formula; space group; system; theory; theoretical electronic band gap [eV]; experiment
Al2NP; P3m1; (11-20) biaxial strain, ε = +1.6%; HSEsol; 0.0; -
GdOs2Si2; I4/mmm; (100) surface, 4.1 Å film; DFT-HSE06; 0.0; -
chalcopyrite manganese germanium diphosphide; -; -; PBE0; 2.7; -
strontium zinc oxysulfide; P6_3mc; same cell size and shape as BaZnOS; DFT-HSE06; 3.3; -
ordered ZnS0.5Te0.25Se0.25; I-4; 1/1 superlattice; RS-DDH; 2.4; -
InN2Ti3; P6_3/mmc; -; DFT-HSE06; 0.0; -
Cs3LaS6Sc2; Cm; -; DD-r2SCANH; 3.7; -
MgHg3S4; C2/m; -; evGW0@r2SCAN; 1.5; -
Na3PaGe2S6; C2/m; -; DFT-HSE06; 2.2; -
C17H22B10; P-1; -; DFT (LDA); 2.0; -
MgAg2F8; I422; -; DFT-HSE06; 3.2; -
In3LaS6; P2_1/m; -; DFT-HSE06; 1.9; -
Ca3N6NpSc2; C2/m; -; DFT-HSE06; 2.7; -
Pd5Ti; Cmmm; -; PBEsol+SOC; 0.0; -
BiF5Sr; Pbcm; -; DFT-HSE06; 6.9; -
CuInSiTe4; I-4; -; DFT-HSE06; 1.9; -
Hf24O64PoSi7; P-42m; -; DFT-HSE06; 5.0; -
Ta3HfO8; I4/mmm; -; DFT-HSE06; 0.0; -
C24H22Cl2N4O6; P-1; -; r2SCAN+rVV10; 1.6; -
silver bismuthate; Cmmm; -; DFT-HSE06; 0.0; AgBiO3 (R-3): optical gap = 0.8 eV (diffuse reflectance)
Fe2MnPdTi4; P4/mmm; -; DFT-r2SCAN; 0.0; -
AgCa4Zn3; Pmm2; -; DFT-r2SCAN; 0.0; -
AgCuAl2S4; I-42m; at 20 GPa; DFT (LDA); 1.8; -
KNa2Sb; Fm-3m; (001) biaxial strain, ε = -0.8%; GW (G0W0@PBE); 1.6; KNa2Sb (cubic, Fm-3m): band gap = 1.0 eV (p-type photocathode)